{"compound": "orthorhombic Ni5Ge", "space_group": "Cmmm, orthorhombic", "method": "DFT-r2SCAN", "signed spin polarisation of the current (majority +, minority −) [%]": 47, "minimum plasma frequency over all directions [eV]": 4.04, "largest plasma energy ħω_p along any direction [eV]": 4.91, "electron mean free path–resistivity product λρ_0 [10⁻¹⁶ Ω m²]": 10.1, "ρ0λ along the optimal transport axis [10⁻¹⁶ Ω m²]": 8.3, "ρ0λ along the worst transport axis [10⁻¹⁶ Ω m²]": 13.1}
{"compound": "triclinic Fe4Al3", "space_group": "P1, triclinic", "method": "DFT-r2SCAN", "signed spin polarisation of the current (majority +, minority −) [%]": 0.00, "minimum plasma frequency over all directions [eV]": 1.15, "largest plasma energy ħω_p along any direction [eV]": 1.62, "electron mean free path–resistivity product λρ_0 [10⁻¹⁶ Ω m²]": 35.6, "ρ0λ along the optimal transport axis [10⁻¹⁶ Ω m²]": 29.7, "ρ0λ along the worst transport axis [10⁻¹⁶ Ω m²]": 51.3}